HSE12s+SOC run on AlTa (space group P-6m2) finished: cell volume V (Z = 1) = 34.08 Å³
optB88-vdW run on GeBi4Te7 (space group P-3m1) finished: unit cell volume = 422.5 Å³, number of formula units Z = 1
LDA run on Ge2TeS (space group P4/mmm) finished: cell volume (4 atoms) = 88.99 Å³, volume per atom = 22.25 Å³
r²SCAN+rVV10 run on MnCe2K2Se6 (space group C2/m) finished: cell volume (22 atoms) = 670.1 Å³, volume per atom = 30.46 Å³
r²SCAN+D4 run on C8O4S2 (space group Pnnm) finished: unit cell volume (28 atoms) = 395.9 Å³
r²SCAN run on CsLiS2 (space group Imm2) (remark: doubtful: it relaxed to a cell whose proportions differ from the given one's by over 8%) finished: conventional cell volume = 295.8 Å³, number of formula units Z = 2
MACE-MPA-0 (machine-learned potential) run on Zn2Ag (space group P63/mmc) finished: unit cell volume (Z = 4) = 186.9 Å³
r²SCAN run on Zn10Au3PdMg2 (space group Cm) finished: unit cell volume (32 atoms) = 508.6 Å³
r²SCAN run on InGe2 (space group P-3m1) finished: unit cell volume = 887.4 Å³, number of formula units Z = 12
r²SCAN run on Au4Y (space group C2/m) finished: volume of the unit cell (Z = 2) = 191.4 Å³
r²SCAN+U run on LaMnHfO5 (space group P1) finished: unit cell volume = 422.4 Å³, number of atoms in the cell = 32
r²SCAN+rVV10 run on ScSiTe3 (space group P-31m) finished: volume of the conventional unit cell (Z = 2) = 305.9 Å³
r²SCAN run on SrSiH6 (space group R-3m) finished: unit cell volume (hexagonal axes, 24 atoms) = 234.0 Å³
PBEsol run on Sn4Mn (space group Fmmm) finished: conventional cell volume (20 atoms) = 475.2 Å³
HSE06 run on NbO2 (space group Pbca) finished: unit cell volume (24 atoms) = 254.4 Å³, volume per atom = 10.60 Å³
Hartree-Fock+SOC run on Cd2CaCs2S4 (space group C2/m) finished: unit cell volume = 599.5 Å³, number of formula units Z = 2, volume per atom = 33.30 Å³